Computed values

Within r2SCAN+rVV10, InCe3K3S8 [R-3m] is found to have a cell volume (hexagonal axes, 45 atoms) of 1272 Å³ and a volume per atom of 28.27 Å³. Within PET-OMat-S+D3(BJ) (machine-learned potential), sulfur dioxide [P4_2/mbc] is found to have a volume of the conventional unit cell (24 atoms) of 346.8 Å³ and a volume per atom of 14.45 Å³. Within r²SCAN, cesium scandium molybdate [P-3m1] is found to have a unit cell volume (Z = 1) of 238.7 Å³. K2Ag2GeSe4 [Fddd] was studied in GGA-PBEsol, where its unit cell volume equals 1933 Å³, its number of atoms in the cell equals 72 and its volume per atom equals 26.84 Å³. Within GGA-PBEsol, SrGeN2O8 [C2/m] is found to have a volume of the conventional unit cell (Z = 2) of 257.8 Å³ and a volume per atom of 10.74 Å³. CdRhDy4 [F-43m] was studied in r²SCAN, where its volume of the conventional unit cell equals 2468 Å³, its number of formula units Z equals 16 and its volume per atom equals 25.71 Å³. LuHBr2 [P63/mmc] was studied in r2SCAN+rVV10, where its volume of the conventional unit cell equals 167.0 Å³ and its number of formula units Z equals 2. Within r²SCAN, Ti2Ni-type NiZr2 is found to have a cell volume V of 1810 Å³ and a number of atoms in the cell of 96. BAl2N3 [P3m1] was studied in PET-OMAD-S (machine-learned potential), where its volume of the unit cell (Z = 1) equals 53.88 Å³ and its volume per atom equals 8.980 Å³. In2Sc2YN5 [R3m] was studied in PET-MAD-S 1.6 (machine-learned potential), where its volume of the conventional unit cell (hexagonal axes) equals 373.1 Å³ and its number of atoms in the cell equals 30. Within rev-vdW-DF2, boron nitride [P-6m2] is found to have a unit cell volume (4 atoms) of 35.62 Å³. Within HSE06, LaRu2Zn2C [P4/mmm] is found to have a volume of the unit cell of 94.47 Å³ and a number of formula units Z of 1.